{"compound": "ordered Cs₀.₅Na₀.₅BiTi₂O₆", "space_group": "Amm2", "system": "under biaxial strain of -0.5% in the (001) plane", "method": "GGA-PBEsol", "V/N [Å^3/atom]": 14}
{"compound": "MnOs₂Al₃", "space_group": "Cmmm", "method": "HSE", "V/N [Å^3/atom]": 14}
{"compound": "Mn₂Br₃F", "space_group": "C2/m", "method": "r2SCAN+U+rVV10", "V/N [Å^3/atom]": 26}
{"compound": "KAgCl3", "space_group": "R-3c", "system": "-1.6% biaxial strain in the (0001) plane", "method": "GGA-PBEsol", "V/N [Å^3/atom]": 25}